[r2SCAN] TlPF6Kr2 [#225]: mass per unit volume = 4.36 g cm⁻³, decomposition energy (negative if stable) = 37 meV per atom, E_coh per atom = 3.21 eV atom⁻¹
[r2SCAN] ordered Ba0.5Ca0.5Zn [#26]: net spin moment = 0.00 Bohr magnetons per atom
[phonons alone in r2SCAN, at 300 K] D019 yttrium trialuminide: electron mean free path λ at 300 K (r2SCAN) = 12.5 nm
[PBEsol] rutile germanium dioxide [#136], +1.5% (001) biaxial strain: elastic stiffness c33 = 540.1 GPa, elastic stiffness c44 = 130.8 GPa, strain-induced change in total energy = 4.316 meV per atom, ⟨σ_∥⟩ (tension positive) = 4.843 GPa, VRH Poisson's ratio = 0.240, longitudinal acoustic velocity (polycrystalline average) = 7.795 km/s; vs measured: unstrained GeO2 (rutile structure, P42/mnm): C33 = 599.4 GPa (298 K), C44 = 161.5 GPa (298 K); unstrained GeO2 (rutile, P42/mnm): longitudinal speed of sound = 8.56 km/s (298 K); unstrained GeO2 (tetragonal, P42/mnm): Poisson's ratio = 0.26 (isotropic average)
[PBEsol with the coupling to phonons] La3BiN [Pm-3m]: electronic specific heat coefficient γ = 20.72 mJ/(mol K²)
[PBEsol] SnHfMg4O8 [#10]: ΔE_f = -2.73 eV atom⁻¹
[PBE] pyrite-type rhodium diselenide, constrained to the OsSe2 lattice: density of states within about 0.4 eV of the Fermi energy = 0.659 states/eV per atom
[r2SCAN] BiRbO3 [#221]: ΔE_f = -1.18 eV atom⁻¹
[PBE] RhFeAs [#62]: mass per unit volume = 9.13 g cm⁻³, decomposition energy (negative if stable) = 144 meV per atom, E_coh per atom = 4.71 eV atom⁻¹, electronic density of states at the Fermi level N(E_F) = 0.51 per eV per atom
[r2SCAN] Be2Pd2Ca [#139]: net spin moment = 0.00 Bohr magnetons per atom
[PBE+D3(BJ)] Mo3S5Se [Cm], sheet, 2 layers: cleavage energy E_cl = 0.55 J/m^2
[r2SCAN+rVV10] PtLu5Te4 [#87]: mass per unit volume = 9.69 g cm⁻³, decomposition energy (negative if stable) = 64 meV per atom, E_coh per atom = 5.26 eV atom⁻¹, electronic density of states at the Fermi level N(E_F) = 0.76 per eV per atom
[PET-OMat-S (machine-learned potential)] Ru2TaTi [#123] (remark: without LO-TO splitting): highest phonon wavenumber at q = 0 (without LO–TO splitting) = 270 1/cm
[revPBE] LuMg3, (111) film, roughly 10 Å in thickness, outermost Lu sites occupied by Y: density of states within about 0.2 eV of the Fermi energy = 0.747 states/eV per atom
[rev-vdW-DF2] IBr (iodine monobromide) [#63]: volume per atom = 36.4 Å³ per atom
[G0W0 with spin-orbit coupling] AgSrTeF [#129]: calculated energy band gap = 2.44 eV